{"formula": "Pr2Co2Al", "sg": "Immm", "xc": "DFT (r2SCAN)", "mean field temperature without 4f moments [K]": 755, "Curie Weiss temperature without 4f moments [K]": 755, "magnon bandwidth [meV]": 634}